Simulation summary

According to DFT (r2SCAN), Ga$_4$As$_3$N (#215) has an average Bader volume of Ga of 14.5 Å^3, an average Bader volume of As of 27.0 Å^3 and an average Bader volume of N of 16.1 Å^3.